DFT results

Q: What does r2SCAN+rVV10 give for MgP₂O₄F₄ in C2/c?
A: The total spin moment per formula unit is 0.00 μB.

Q: What does DFT (LDA) give for W₅Co in Cmmm (remark: another spin order may be lower)?
A: The total spin moment is 1.31 μB per formula unit.

Q: What does DFT (r2SCAN) give for TmZnIn in P63/mmc (remark: another spin order may be lower)?
A: The net moment per formula unit is 1.48 μB.

Task: estimate the hybrid DFT (HSE06) result for FeCo2Ni in R3m (remark: another spin order may be lower).
Answer: total magnetic moment per formula unit 7.51 μB

Task: estimate the DFT (r2SCAN) result for Ti₆Ga₂B in P6̄2m.
Answer: magnetic moment 0.00 μB/formula unit

Task: estimate the DFT (r2SCAN) result for dilithium cuprate in C2/m.
Answer: magnetic moment per formula unit 0.00 μB

Task: estimate the r2SCAN+U result for Sm2NiPtO6 in P21/c (remark: 4f moments left out; the magnetic order is undecided).
Answer: net moment per formula unit 0.00 μB

Q: What does PBEsol+SOC give for NpIrSn in P6̄2m (remark: another spin order may be lower)?
A: The magnetic moment is 2.94 μB per formula unit.

Task: estimate the DFT (r2SCAN) result for Al₂UO₆ in P4₂/mnm.
Answer: net moment per formula unit 0.00 μB

Task: estimate the DFT (r2SCAN) result for MnCuFe₂Pt₂Ni₆ in I4mm (remark: another spin order may be lower).
Answer: total magnetic moment 14.87 μB/formula unit

Task: estimate the r2SCAN+U result for Sr₂FeCrO₆ in P1.
Answer: magnetic moment per formula unit 0.00 μB

Q: What does DFT (r2SCAN) give for SrCo6Ga12 in R-3m?
A: The net magnetisation per formula unit is 0.00 μ_B.

Q: What does DFT (r2SCAN) give for Y₃Al₄C₅ in P3m1 (remark: the magnetic order is undecided)?
A: The total spin moment is 0.97 μB per formula unit.

Q: What does DFT (r2SCAN) give for strontium acetylide in I4/mcm?
A: The magnetic moment is 0.00 μB per formula unit.

Q: What does DFT (r2SCAN) give for metaboric acid in R3?
A: The net moment per formula unit is 0.00 μB.

Q: What does DFT (LDA) give for TiVO₃ in R3c (remark: not the ground state)?
A: The magnetic moment is 1.18 μB/formula unit.

Task: estimate the r2SCAN+rVV10 result for Cs₁₀Sn₄Te₃ in I4̄2m.
Answer: net magnetic moment 0.00 μB/formula unit

Task: estimate the DFT (r2SCAN) result for YNi₃B₄O₁₂ in R32 (remark: another spin order may be lower).
Answer: magnetic moment 3.0 μB/formula unit

Task: estimate the mBEEF result for Y₃TaCo₈ in R3m (remark: another spin order may be lower).
Answer: magnetic moment per formula unit 6.66 μB

Task: estimate the DFT-PBE result for BiMn₂SbO₆ in Cm (remark: another spin order may be lower).
Answer: total spin moment 8.0 μB per formula unit

Task: estimate the r2SCAN+U result for Mn₂Fe₃Sn(PO₄)₆ in P1.
Answer: net magnetisation per formula unit 14.00 μ_B

Q: What does r2SCAN+U give for Y₃VO₆ in Cmc2₁?
A: The total magnetic moment is 0.00 μB per formula unit.

Q: What does DFT (LDA) give for hexagonal Mn3Sn in P63/mmc (remark: other calculations of this phase find no net moment)?
A: The total magnetic moment per formula unit is 10.34 μB.

Q: What does DFT (r2SCAN) give for TmNb₂B₆ in P6/mmm (remark: 4f moments left out)?
A: The total spin moment is 0.00 μB per formula unit.

Task: estimate the DFT-PBE result for kesterite-type CNTS (remark: other calculations of this phase find no net moment).
Answer: net magnetic moment 1.02 μB/formula unit

Q: What does DFT (r2SCAN) give for Sr3Au8Sn3 in Pnnm?
A: The total magnetic moment is 0.00 μB/formula unit.

Task: estimate the r2SCAN+rVV10 result for lanthanum copper oxyselenide in P4/nmm.
Answer: total magnetic moment 0.00 μB/formula unit

Task: estimate the DFT-PBEsol result for BaSrCaFeO₆ in F4̄3m.
Answer: total spin moment 4.0 μB/formula unit

Task: estimate the DFT (r2SCAN) result for TbPtAs in P63mc (remark: 4f moments left out).
Answer: net magnetisation per formula unit 0.00 μ_B

Task: estimate the DFT (r2SCAN) result for RaPdAs in P213.
Answer: total magnetization 0.00 μB per formula unit

Task: estimate the DFT (LDA) result for MoCo₅ in Cmmm (remark: another spin order may be lower).
Answer: magnetic moment 4.03 μB per formula unit

Task: estimate the LAK result for barium monoferrite in P6₃22.
Answer: net magnetic moment 0.00 μB per formula unit